{"formula": "BRbS4", "sg": "C2/c", "xc": "DFT (LDA)", "TDDFT absorption depth at 30.4 nm [nm]": 103.0, "TDDFT absorption depth at 58.4 nm [nm]": 12.5, "R(30.4 nm) from TDDFT [%]": 0.35, "R(58.4 nm) from TDDFT [%]": 8.3, "1/e absorption depth at 30.4 nm normalised to that at 58.4 nm": 8.3}
{"formula": "hexagonal barium vanadium sulfide", "sg": "P6_3/mmc", "xc": "DFT (r2SCAN)", "TDDFT absorption depth at 30.4 nm [nm]": 89.3, "TDDFT absorption depth at 58.4 nm [nm]": 6.6, "R(30.4 nm) from TDDFT [%]": 0.30, "R(58.4 nm) from TDDFT [%]": 23.2, "1/e absorption depth at 30.4 nm normalised to that at 58.4 nm": 13.4}
{"formula": "Be5CN2", "sg": "I-4m2", "xc": "DFT (LDA)", "TDDFT absorption depth at 30.4 nm [nm]": 45.1, "TDDFT absorption depth at 58.4 nm [nm]": 8.6, "R(30.4 nm) from TDDFT [%]": 1.05, "R(58.4 nm) from TDDFT [%]": 33.9}
{"formula": "Co8S9Cl60", "sg": "P3", "xc": "DFT (r2SCAN)", "TDDFT absorption depth at 30.4 nm [nm]": 193.7, "TDDFT absorption depth at 58.4 nm [nm]": 11.2, "R(30.4 nm) from TDDFT [%]": 0.25, "R(58.4 nm) from TDDFT [%]": 7.4, "1/e absorption depth at 30.4 nm normalised to that at 58.4 nm": 17.2}
{"formula": "Mo6C2H", "sg": "P-31m", "xc": "DFT (LDA)", "TDDFT absorption depth at 30.4 nm [nm]": 6.0, "TDDFT absorption depth at 58.4 nm [nm]": 6.1, "R(30.4 nm) from TDDFT [%]": 3.84, "R(58.4 nm) from TDDFT [%]": 33.6}
{"formula": "B1 lithium hydride", "xc": "DFT (r2SCAN)", "TDDFT absorption depth at 30.4 nm [nm]": 411.0, "TDDFT absorption depth at 58.4 nm [nm]": 90.9, "R(30.4 nm) from TDDFT [%]": 0.04, "R(58.4 nm) from TDDFT [%]": 1.9, "1/e absorption depth at 30.4 nm normalised to that at 58.4 nm": 4.5}
{"formula": "LiGdCl4", "sg": "I41/a", "xc": "DFT (LDA)", "TDDFT absorption depth at 30.4 nm [nm]": 58.0, "TDDFT absorption depth at 58.4 nm [nm]": 10.9, "R(30.4 nm) from TDDFT [%]": 0.52, "R(58.4 nm) from TDDFT [%]": 9.0, "1/e absorption depth at 30.4 nm normalised to that at 58.4 nm": 5.3}
{"formula": "trigonal lithium hexafluorozirconate", "xc": "DFT (LDA)", "TDDFT absorption depth at 30.4 nm [nm]": 9.3, "TDDFT absorption depth at 58.4 nm [nm]": 8.6, "R(30.4 nm) from TDDFT [%]": 1.93, "R(58.4 nm) from TDDFT [%]": 6.8, "1/e absorption depth at 30.4 nm normalised to that at 58.4 nm": 1.1}
{"formula": "AlBeRe3Si4", "sg": "P1", "xc": "DFT (LDA)", "TDDFT absorption depth at 30.4 nm [nm]": 76.7, "TDDFT absorption depth at 58.4 nm [nm]": 10.9, "R(30.4 nm) from TDDFT [%]": 0.32, "R(58.4 nm) from TDDFT [%]": 43.2}